- POBr9 (space group No. 11): r²SCAN+D4 unit cell volume (22 atoms) 733.9 Å³